Sn7SbO16 in #71 / r2SCANh / unit cell volume (48 atoms) 583.2 Å³
MgHg5Te6 in P3m1 / r2SCAN / unit cell volume (12 atoms) 423.7 Å³